Calculated properties

compound & symmetry & functional & result \\
\hline
Lu$_2$FeGa$_8$ & P4/mmm & PW91 & cell volume V (Z = 1) 194.1 Å³; volume per atom 17.64 Å³ \\
MgScTa & P3m1 & PET-MAD-S 1.6 (machine-learned potential) & volume of the unit cell 62.98 Å³; number of formula units Z 1 \\
Hf$_2$Co$_5$AlB$_2$ & P4/mbm & DFT (r2SCAN) & volume of the unit cell (Z = 2) 225.8 Å³ \\
TaW & Cmmm & DFT-PBEsol & cell volume V (Z = 2) 66.09 Å³; volume per atom 16.52 Å³ \\
KLaMgBr$_6$ & P$\bar{3}$1c & r²SCAN+rVV10 & unit cell volume 625.7 Å³; number of atoms in the cell 18 \\
Ag & P6/mmm & CHGNet 0.3.0 (machine-learned potential) & unit cell volume 54.88 Å³; number of atoms in the cell 3 \\
PbSiO$_3$ & R$\bar{3}$ & DFT (r2SCAN) & volume of the conventional unit cell (hexagonal axes) 1498 Å³; number of formula units Z 18 \\
MnRuCl$_6$ & C2/m & rev-vdW-DF2 & volume of the conventional unit cell (16 atoms) 350.3 Å³ \\
monoclinic AlNbO$_4$ & - & DFT-PBEsol & unit cell volume (24 atoms) 281.9 Å³; volume per atom 11.75 Å³ \\
Th$_2$Rh$_5$B$_4$ & Fmmm & DFT (r2SCAN) & unit cell volume (44 atoms) 620.0 Å³ \\
Hf$_2$FeMg & P4/mmm & DFT (LDA) & unit cell volume 72.02 Å³; number of atoms in the cell 4 \\
Ru$_8$Ag & I4/mmm & PET-OMat-S (machine-learned potential) & volume of the conventional unit cell (18 atoms) 264.1 Å³ \\
Zn$_3$GaN$_4$ & P$\bar{4}$3m & hybrid DFT (HSE06) & cell volume V (8 atoms) 94.33 Å³; volume per atom 11.79 Å³ \\
La$_2$SeS$_2$ & Immm & r²SCAN+rVV10 & volume of the unit cell (10 atoms) 329.7 Å³; volume per atom 32.97 Å³ \\
Pd5AuIn2 & I4/mmm & DFT-PBEsol & conventional cell volume (Z = 2) 255.5 Å³ \\
Ga2SnGeS6 & Fdd2 & optB88-vdW & unit-cell volume 3869 Å³; number of formula units Z 16 \\
NbNiSi$_3$ & Cmmm & DFT-PBEsol & volume of the unit cell 281.9 Å³; number of formula units Z 4 \\
Ga2BPAs2 & Imm2 & DFT (r2SCAN) & cell volume (12 atoms) 222.8 Å³ \\
Cs2NaSbCl6 double perovskite & - & LAK & unit cell volume 1236 Å³; number of formula units Z 4 \\
ScPdCuAu & P4/nmm & DFT (r2SCAN) & unit-cell volume 128.4 Å³; number of formula units Z 2 \\
HfZrTiS6 & P312 & r²SCAN+D3(BJ) & volume of the conventional unit cell (Z = 1) 192.7 Å³ \\
ZrHf$_5$N$_6$ & C2/m & DFT-PBE & unit cell volume (24 atoms) 281.7 Å³ \\
ordered Cs$_{0.125}$K$_{0.75}$Na$_{0.125}$Ge$_{0.75}$Si$_{0.25}$ & Pa$\bar{3}$ & DFT (r2SCAN) & cell volume (64 atoms) 2111 Å³; volume per atom 32.99 Å³ \\
ordered Al$_{0.5}$In$_{1.5}$PO$_5$ & P1 & SevenNet-l3i5+D3(BJ) (machine-learned potential) & conventional cell volume 202.1 Å³; number of atoms in the cell 16 \\
BaCa$_2$Zn$_2$ & Cmmm & r²SCAN+SOC & cell volume (10 atoms) 335.3 Å³ \\
FeCo7 & Cmm2 & PET-OMat-S (machine-learned potential) & unit cell volume 173.9 Å³; number of atoms in the cell 16; volume per atom 10.87 Å³ \\
CrO(SO$_4$) & P2$_1$2$_1$2$_1$ & r²SCAN+U & conventional cell volume 329.3 Å³; number of atoms in the cell 28 \\
SiN$_2$O$_7$ & P$\bar{1}$ & r²SCAN+rVV10 & unit cell volume 499.6 Å³; number of formula units Z 4; volume per atom 12.49 Å³ \\
RbPt$_8$Si$_8$ & P422 & DFT (r2SCAN) & cell volume (17 atoms) 322.1 Å³ \\
InGaF$_6$ & R$\bar{3}$ & DFT (r2SCAN) & cell volume V (hexagonal axes) 311.3 Å³; number of formula units Z 3 \\
Al$_5$As$_3$S$_3$ & Cm & DFT (r2SCAN) & unit-cell volume 495.0 Å³; number of formula units Z 2; volume per atom 22.50 Å³ \\
Dy2O3 & R-3c & DFT (r2SCAN) & volume of the unit cell (hexagonal axes, Z = 6) 435.3 Å³ \\